Computed values

With PBEsol, we obtain for the barium rhodium vanadium oxide Ba3RhVO7 [I4mm, No. 107] a volume of the unit cell of 334.6 Å³, a number of atoms in the cell of 24 and a volume per atom of 13.94 Å³. With PBEsol, we obtain for FeSn4 [P4/mcc] a volume of the unit cell of 219.8 Å³ and a number of atoms in the cell of 10. With r2SCAN+U, we obtain for the silver copper fluoride Ag2Cu4F9 [P-1, No. 2] a volume of the unit cell (Z = 4) of 780.0 Å³. Calculations on Hf5C4Se [R-3m] with HSE06 yield a volume of the unit cell (hexagonal axes) of 416.9 Å³, a number of atoms in the cell of 30 and a volume per atom of 13.90 Å³. Calculations on SnGe2Pb2 [Cm, No. 8] with HISS yield a volume of the unit cell (Z = 4) of 627.7 Å³ and a volume per atom of 31.39 Å³. With SevenNet-0 (machine-learned potential), we obtain for lithium cobalt oxide (LiCoO2) [P4/mmm, No. 123] a volume of the unit cell of 34.87 Å³, a number of formula units Z of 1 and a volume per atom of 8.719 Å³. Calculations on LaSi [Cmcm] with r²SCAN yield a volume of the unit cell of 207.4 Å³ and a number of formula units Z of 4. With r2SCAN+rVV10, we obtain for the potassium cerium telluride KCeTe4 [P4/nbm, No. 125] a volume of the unit cell (12 atoms) of 419.8 Å³. Calculations on B1 gallium antimonide with PET-MAD-S 1.6 (machine-learned potential) yield a volume of the unit cell of 189.1 Å³ and a number of formula units Z of 4. With PBE, we obtain for the yttrium scandium aluminum nitride YSc2Al3N6 [Cm, No. 8] a volume of the unit cell of 266.4 Å³, a number of atoms in the cell of 24 and a volume per atom of 11.10 Å³. Calculations on Ag2Al2Se3Te [C2, No. 5] with PET-OMAD-S (machine-learned potential) yield a volume of the unit cell of 407.4 Å³ and a number of formula units Z of 2. Calculations on the Re-Al compound Re5Al8 [I4/mmm, No. 139] with r²SCAN yield a volume of the unit cell (26 atoms) of 371.3 Å³.